We ran r²SCAN+rVV10 on Sr₂MgAu₃Sb₄ (space group P-4m2, No. 115) and found that its absorption of a small sphere in water (400 to 700 nm) is 12 μm²/μm³ and its absorption of a small sphere in water (700 to 1350 nm) is 8.3 μm²/μm³.
When cubic K₂TeBr₆ (space group Fm-3m, No. 225) is calculated with r²SCAN+rVV10 shifted to the HSE06 gap, the direct absorption at 589 nm is 0.00 per μm and the efficiency of an ideal solar cell 0.5 μm thick by direct absorption is 6.9 %.
When Cr2Pt9Zn (space group P4/mmm) is calculated with r²SCAN, the mean Bader basin volume (Cr) is 9.4 Å³, the mean Bader basin volume (Pt) is 16.5 Å³ and the mean Bader basin volume (Zn) is 9.8 Å³.
We ran r²SCAN on K₂Zr(OH)₆ (space group R-3, No. 148) and found that its energy above hull is 5 meV/atom, its cohesive energy is 4.35 eV/atom and its density is 2.82 g/cm³.
We ran r²SCAN+rVV10 on Fm-3m SrTe(100) on R-3m YOF(0001) and found that its work of separation is 0.39 J/m², its shortest distance across is 2.54 Å and its interface dipole is 0.37 eV.
When crystalline W3ZrC4 on amorphous Al2O3 with 7 O/nm² between them is calculated with r²SCAN (remark: a learned potential made the glass), the work function of the parted electrode is 4.903 eV.
When cubic CoSi (100)/trigonal Sb₂Te (0001) is calculated with r²SCAN+rVV10, the work of separation is 1.20 J/m², the shortest distance across is 2.45 Å and the contact potential is 0.30 eV.
We ran r²SCAN with HSE06 band edges on Mg on Ca's site in orthorhombic Ca2Si (space group Pnma) (site 4c at 0.15 0.25 0.58, in the growth that favours it most) and found that its formation energy with Fermi level in mid gap is 0.21 eV.
When Na2NiCl5 (space group I4mm) is calculated with PBEsol (remark: doubtful: it relaxed to a cell whose proportions differ from the given one's by over 8%), the lowest optical phonon at the zone centre (negative if imaginary) is -49.19 cm⁻¹.
When Cs4PaO5 (space group I4) is calculated with r²SCAN+rVV10, the magnetic moment is 0.10 μB/atom.
We ran r²SCAN on NiRh₂Cu (space group P4mm, No. 99) and found that its nearest neighbours (Ni–Cu) is 2.48 Å, its nearest neighbours (Ni–Rh) is 2.56 Å and its nearest neighbours (Rh–Cu) is 2.62 Å.
When LaZnBi₂ (space group I4/mmm, No. 139) is calculated with r²SCAN+rVV10, the formation energy is -0.60 eV/atom.